At the r2SCAN level, Zn2P4O12·8H2O [P-1] shows an elastic constant C24 of 0.5 GPa, an elastic constant C25 of 4.9 GPa, an elastic constant C26 of -6.5 GPa, an elastic constant C34 of 8.5 GPa, an elastic constant C35 of 5.4 GPa and an elastic constant C36 of 1.3 GPa.
At the r2SCAN level, the Ba-Ag-Al compound Ba2Ag2Al [C2/c] shows an elastic constant C46 of 2.8 GPa.
At the r2SCAN level, the yttrium copper sulfide Y5CuS4 [C2/m] shows an elastic constant C44 of 46.2 GPa, an elastic constant C55 of 54.0 GPa, an elastic constant C66 of 75.9 GPa, an elastic constant C15 of -7.8 GPa, an elastic constant C25 of -19.5 GPa and an elastic constant C35 of 20.7 GPa.
At the r2SCAN level, the Ti-Mo-Co compound Ti5MoCo4 [P4/mmm] shows an elastic constant C11 of 255 GPa, an elastic constant C12 of 131 GPa, an elastic constant C13 of 102 GPa, an elastic constant C33 of 277 GPa, an elastic constant C44 of 59.0 GPa and an elastic constant C66 of 72.4 GPa.
According to r²SCAN+U, the strontium nickel indium oxide Sr3NiInO6 [C2/c] has an elastic constant C11 of 221 GPa, an elastic constant C12 of 74.4 GPa, an elastic constant C13 of 88.3 GPa, an elastic constant C22 of 199 GPa, an elastic constant C23 of 61.5 GPa and an elastic constant C33 of 209 GPa.
At the r²SCAN+rVV10 level, La6CBi2N [Fm-3m] shows an elastic constant C11 of 139 GPa, an elastic constant C12 of 39.3 GPa and an elastic constant C44 of 35.4 GPa.
At the r2SCAN level, ZrCu2Al4 [P21/m] shows an elastic constant C44 of 88.0 GPa, an elastic constant C55 of 57.4 GPa, an elastic constant C66 of 90.5 GPa, an elastic constant C15 of -20.1 GPa, an elastic constant C25 of -0.3 GPa and an elastic constant C35 of -4.6 GPa.
According to r2SCAN, the calcium niobium vanadium oxide CaNbVO6 [P-31c] has an elastic constant C11 of 267 GPa, an elastic constant C12 of 140 GPa, an elastic constant C13 of 63.1 GPa, an elastic constant C33 of 119 GPa, an elastic constant C44 of 44.8 GPa and an elastic constant C15 of 20.0 GPa.
At the r²SCAN+U level, the iridium vanadium oxide IrV3O9 [C2/c] shows an elastic constant C11 of 66.6 GPa, an elastic constant C12 of 37.6 GPa, an elastic constant C13 of 21.3 GPa, an elastic constant C22 of 101 GPa, an elastic constant C23 of 41.8 GPa and an elastic constant C33 of 73.8 GPa.
According to r2SCAN, the nickel iridium silicide NiIr3Si2 [P-4m2] has an elastic constant C11 of 343 GPa, an elastic constant C12 of 240 GPa, an elastic constant C13 of 159 GPa, an elastic constant C33 of 436 GPa, an elastic constant C44 of 54.3 GPa and an elastic constant C66 of 148 GPa.
At the r²SCAN+rVV10 level, C9H9FN2O [P-1] shows an elastic constant C24 of 20.6 GPa, an elastic constant C25 of 4.2 GPa, an elastic constant C26 of 4.6 GPa, an elastic constant C34 of 1.7 GPa, an elastic constant C35 of 1.0 GPa and an elastic constant C36 of 2.2 GPa.
At the r²SCAN+rVV10 level, C12H11Br2NO2 [P-1] shows an elastic constant C44 of 6.1 GPa, an elastic constant C55 of 6.9 GPa, an elastic constant C66 of 5.6 GPa, an elastic constant C14 of 0.0 GPa, an elastic constant C15 of 0.6 GPa and an elastic constant C16 of -1.1 GPa.
According to r2SCAN, the Sr-Pd-Cu-Al compound Sr2PdCuAl4 [Amm2] has an elastic constant C44 of 28.1 GPa, an elastic constant C55 of 28.0 GPa and an elastic constant C66 of 60.2 GPa.
According to r²SCAN+U, the lithium cobalt chloride Li2CoCl4 [P2/m] has an elastic constant C11 of 48.6 GPa, an elastic constant C12 of 15.6 GPa, an elastic constant C13 of 13.7 GPa, an elastic constant C22 of 71.3 GPa, an elastic constant C23 of 13.6 GPa and an elastic constant C33 of 49.2 GPa.
At the r²SCAN+U level, the scandium molybdenum oxide ScMoO2 [C2/c] shows an elastic constant C44 of 80.6 GPa, an elastic constant C55 of 44.6 GPa, an elastic constant C66 of 38.0 GPa, an elastic constant C15 of 32.1 GPa, an elastic constant C25 of 5.9 GPa and an elastic constant C35 of -13.1 GPa.
According to r2SCAN, Zr2NiPt [Amm2] has an elastic constant C11 of 237 GPa, an elastic constant C12 of 148 GPa, an elastic constant C13 of 129 GPa, an elastic constant C22 of 206 GPa, an elastic constant C23 of 115 GPa and an elastic constant C33 of 249 GPa.